DFT results

r2SCAN+rVV10 run on 2L-Pt2TlSe3 finished: work of adhesion = 0.471 J m-2, tangential interface stiffness (K_t) = 36.1 GPa/nm, interlayer gap between outermost atomic planes = 1.73 Å
r2SCAN+rVV10 run on cubic Mo3Ge(111)/trigonal HfS2(0001) interface (remark: this method failed a lab check: work of separation) finished: interfacial work of separation = 1.70 J m-2
r2SCAN+rVV10 run on cubic GaN(110)/orthorhombic GeF2(011) interface finished: interfacial work of separation = 1.35 J m-2, shortest interfacial contact distance = 1.87 Å, dipole-induced potential shift at the interface = -1.34 eV
r2SCAN+rVV10 run on trigonal ZrTe2(0001)/hexagonal BeO(10-10) interface (remark: this method failed a lab check: work of separation) finished: interfacial work of separation = 0.32 J m-2
r2SCAN+rVV10 run on fcc Pt(100)/tetragonal Ba2OTe(001) interface (remark: this method failed a lab check: work of separation) finished: interfacial work of separation = 1.52 J m-2
r2SCAN+rVV10 run on rhombohedral BaTiO3(11-20)/orthorhombic CrSBr(001) interface finished: interfacial work of separation = 0.22 J m-2, shortest interfacial contact distance = 3.04 Å, dipole-induced potential shift at the interface = 0.14 eV
r2SCAN+rVV10 run on monoclinic NbSe3(10-1)/trigonal Sm2O2S(0001) interface (remark: this method failed a lab check: work of separation) finished: interfacial work of separation = 0.35 J m-2
r2SCAN+rVV10 run on P213 FeSi(100) on Pbcn Rh2S3(100) finished: interfacial work of separation = 2.52 J m-2, shortest interfacial contact distance = 2.09 Å, dipole-induced potential shift at the interface = -0.55 eV
r2SCAN+rVV10 run on layered LiNbO2(0001)/tetragonal KAlF4(102) interface finished: interfacial work of separation = 0.662 J m-2, shortest interfacial contact distance = 1.83 Å, dipole-induced potential shift at the interface = -0.101 eV
r2SCAN+rVV10 run on AlB2-type YSi2(10-10)/orthorhombic SrRuO3(010) interface finished: interfacial work of separation = 3.28 J m-2, shortest interfacial contact distance = 1.73 Å, V_CPD = -0.263 eV
r2SCAN+rVV10 run on tetragonal TiAl3(101)/orthorhombic TiGe2(111) interface finished: interfacial work of separation = 3.09 J m-2, shortest interfacial contact distance = 2.47 Å, V_CPD = 0.01 eV
r2SCAN+rVV10 run on TiO2(110) [P42/mnm]/hexagonal Si3N4(11-20) interface finished: interfacial work of separation = 2.18 J m-2, shortest interfacial contact distance = 1.65 Å, dipole-induced potential shift at the interface = -1.45 eV
r2SCAN+rVV10 run on chalcopyrite AgInTe2(110)/tetragonal CdZnTe2(112) [zincblende (110)] interface, coincidence cell 2 finished: interfacial work of separation = 0.75 J m-2, shortest interfacial contact distance = 2.62 Å, dipole-induced energy shift at the interface = 0.02 eV
r2SCAN+rVV10 run on β-Mo2N(001)/tetragonal HgCdTe2(001) [zincblende (100)] interface (remark: this method failed a lab check: work of separation) finished: interfacial work of separation = 1.53 J m-2
r2SCAN+rVV10 run on bcc W(100)/cubic ScAl3(100) interface finished: interfacial work of separation = 4.57 J m-2, shortest interfacial contact distance = 2.49 Å, V_CPD = -0.0223 eV
r2SCAN+rVV10 run on I4/mcm V5Si3(100) on Fm-3m ZrN(100) finished: interfacial work of separation = 4.82 J m-2, shortest interfacial contact distance = 2.00 Å, V_CPD = 1.66 eV
r2SCAN+rVV10 run on L10 MnPt(110)/orthorhombic Cu3Ge(001) interface finished: interfacial work of separation = 2.85 J m-2, shortest interfacial contact distance = 2.44 Å, V_CPD = -0.11 eV
r2SCAN+rVV10 run on β-W(100)/cubic Nb3Pt(100) interface finished: interfacial work of separation = 6.74 J m-2, shortest interfacial contact distance = 2.52 Å, V_CPD = 1.11 eV
r2SCAN+rVV10 run on orthorhombic BiVO4(010)/ferroelectric orthorhombic HfO2(100) interface finished: interfacial work of separation = 2.02 J m-2, shortest interfacial contact distance = 2.27 Å, dipole-induced potential shift at the interface = -0.67 eV
r2SCAN+rVV10 run on monoclinic Pt3Si(110)/bcc V(110) interface finished: interfacial work of separation = 5.33 J m-2, shortest interfacial contact distance = 2.48 Å, V_CPD = 0.56 eV
r2SCAN+rVV10 run on γ′-Cu3Al(100)/trigonal SiO2(01-11) interface (remark: this method failed a lab check: work of separation) finished: interfacial work of separation = 1.00 J m-2
r2SCAN+rVV10 run on Fm-3m Al(110) on Cmcm YGe(010) finished: interfacial work of separation = 2.04 J m-2, shortest interfacial contact distance = 2.61 Å, V_CPD = 1.69 eV
r2SCAN+rVV10 run on cubic Ge(100)/orthorhombic MgSiN2(100) interface finished: interfacial work of separation = 1.69 J m-2, shortest interfacial contact distance = 1.90 Å, dipole-induced potential shift at the interface = 0.654 eV
r2SCAN+rVV10 run on loellingite FeAs2(101)/tetragonal AlInP2(100) [zincblende (110)] interface finished: interfacial work of separation = 1.67 J m-2, shortest interfacial contact distance = 2.33 Å, dipole-induced potential shift at the interface = -0.25 eV
r2SCAN+rVV10 run on R-3m Ge4As2Te7(0001) on P-3m1 BaMg2Sb2(0001) finished: interfacial work of separation = 0.49 J m-2, shortest interfacial contact distance = 2.96 Å, dipole-induced potential shift at the interface = 0.09 eV
r2SCAN+rVV10 run on tetragonal FePt(100)/hexagonal BN(0001) interface (remark: this method failed a lab check: work of separation) finished: interfacial work of separation = 0.70 J m-2
r2SCAN+rVV10 run on rhombohedral ZrCl2(0001)/hexagonal SrP(10-10) interface finished: interfacial work of separation = 0.40 J m-2, shortest interfacial contact distance = 3.04 Å, dipole-induced potential shift at the interface = 0.98 eV
r2SCAN+rVV10 run on zircon-type ZrSiO4(110)/tetragonal SnO2(101) interface finished: interfacial work of separation = 1.71 J m-2, shortest interfacial contact distance = 1.76 Å, dipole-induced potential shift at the interface = 0.55 eV
r2SCAN+rVV10 run on hexagonal Ti2AlC(0001)/bcc Mo(110) interface finished: interfacial work of separation = 4.84 J m-2, shortest interfacial contact distance = 2.59 Å, V_CPD = 0.11 eV
r2SCAN+rVV10 run on zinc-blende AlSb(111)B/hexagonal MgTe(10-10) interface finished: interfacial work of separation = 0.76 J m-2, shortest interfacial contact distance = 2.68 Å, dipole-induced potential shift at the interface = 0.07 eV
r2SCAN+rVV10 run on tetragonal MgF2(101)/orthorhombic MgB4(001) interface finished: interfacial work of separation = 1.13 J m-2, shortest interfacial contact distance = 2.01 Å, dipole-induced potential shift at the interface = -0.15 eV
r2SCAN+rVV10 run on cubic RuAl(100)/orthorhombic TiGe2(111) interface finished: interfacial work of separation = 5.25 J m-2, shortest interfacial contact distance = 2.40 Å, V_CPD = 0.0333 eV